Simulation summary

Within DFT-LDA, Sn₄Si₄C₅Ge₃ [P3m1] is found to have a cell volume (Z = 1) of 261.8 Å³ and a volume per atom of 16.36 Å³.
Within DFT (PBEsol), rock-salt KF is found to have a conventional cell volume (Z = 4) of 149.4 Å³ and a volume per atom of 18.67 Å³.
Within r2SCAN meta-GGA, FeCo3Pd2 [P-3m1] is found to have a conventional cell volume of 75.94 Å³ and a number of formula units Z of 1.
RbSrBr3 [Pm-3m] was studied in r2SCAN+rVV10, where its cell volume V (Z = 1) equals 205.1 Å³.
Within r2SCAN meta-GGA, Ra2LaTaO6 [C2/m] is found to have a unit cell volume (20 atoms) of 335.2 Å³.
Within HSEsol, RbAu2As [I41/amd] is found to have a conventional cell volume of 529.1 Å³ and a number of atoms in the cell of 16.
PtAgC [P3̄] was studied in r2SCAN meta-GGA, where its volume of the conventional unit cell (72 atoms) equals 1019 Å³.
TiCo₇ [P6̄m2] was studied in DFT (PBEsol) (remark: doubtful), where its unit-cell volume equals 86.13 Å³ and its number of formula units Z equals 1.